Calculated properties

Boltzmann equation in r2SCAN+rVV10 predicts that AuTe3Y4 (Pm-3m) (temperature: 300) has an average relative linewidth ⟨Γ/ω⟩ at room temperature from the r2SCAN phonon Boltzmann equation of 1.73 % and a r2SCAN BTE coherent share of κ_lat at room temperature of 7.18 %.

Boltzmann equation in r2SCAN+rVV10 gives BaSn2 (P-3m1) (temperature: 300) an average relative linewidth ⟨Γ/ω⟩ at room temperature from the r2SCAN phonon Boltzmann equation of 1.11 % and a r2SCAN BTE coherent share of κ_lat at room temperature of 1.79 %.